Computed values

With LDA, we obtain for Cr2V5Hf [I4/mmm, No. 139] a volume of the unit cell (16 atoms) of 207.2 Å³ and a volume per atom of 12.95 Å³.